{"formula": "Ca3InO", "sg": "Pm-3m", "xc": "SevenNet-0 (machine-learned potential)", "speed of sound (longitudinal, polycrystalline) [km/s]": 5.040, "polycrystalline transverse sound velocity [km/s]": 2.890, "Debye temperature (elastic) [K]": 335.8}